Simulation summary

La4MgZn2 in R-3m, #166 by r²SCAN -> wavelength (dip in reflectance) 690 nm, reflectance (dip in reflectance) 56 %
TiWRe in Cmcm, #63 by r²SCAN -> wavelength (dip in reflectance) 400 nm, reflectance (dip in reflectance) 52 %
ScZrRhPd in F-43m, #216 by r²SCAN -> wavelength (dip in reflectance) 460 nm, reflectance (dip in reflectance) 28 %
V8Pt in I4/mmm, #139 by r²SCAN -> wavelength (dip in reflectance) 520 nm, reflectance (dip in reflectance) 54 %
Sc4Ir3Zn in I4/mmm by r²SCAN -> wavelength (dip in reflectance) 460 nm, reflectance (dip in reflectance) 33 %
TiNb2In in P4/mmm, #123 by r²SCAN -> wavelength (dip in reflectance) 410 nm, reflectance (dip in reflectance) 53 %
YMg5Sn6 in C2/m, #12 by r²SCAN -> wavelength (dip in reflectance) 610 nm, reflectance (dip in reflectance) 65 %
Au4GaGe in P4/mmm, #123 by r²SCAN -> wavelength (dip in reflectance) 460 nm, reflectance (dip in reflectance) 54 %
Ti5TaCo4 in P4/mmm, #123 by r²SCAN -> wavelength (dip in reflectance) 660 nm, reflectance (dip in reflectance) 49 %
Sr3Tl2Pb in Cmmm by r²SCAN -> wavelength (dip in reflectance) 510 nm, reflectance (dip in reflectance) 46 %
LaAu2Sb in Pmmn, #59 by r²SCAN -> wavelength (dip in reflectance) 450 nm, reflectance (dip in reflectance) 44 %
MgRh4Si6 in I-42m, #121 by r²SCAN -> wavelength (dip in reflectance) 720 nm, reflectance (dip in reflectance) 38 %
IrPd5Al6 in Immm by r²SCAN -> wavelength (dip in reflectance) 460 nm, reflectance (dip in reflectance) 26 %
LaPdPtAl in R3m, #160 by r²SCAN -> wavelength (dip in reflectance) 520 nm, reflectance (dip in reflectance) 38 %
Ba2MgAu2 in Ibam, #72 by r²SCAN -> wavelength (dip in reflectance) 740 nm, reflectance (dip in reflectance) 58 %
NiCuZn2 in P4/mmm, #123 by r²SCAN -> wavelength (dip in reflectance) 460 nm, reflectance (dip in reflectance) 41 %